{"formula": "AsP", "sg": "P-3m1", "xc": "r2SCAN+rVV10", "volume-normalized absorption cross section of a small nanosphere in water (400–700 nm) [μm²/μm³]": 3.5, "volume-normalized absorption cross section of a small nanosphere in water (700–1350 nm) [μm²/μm³]": 0.06}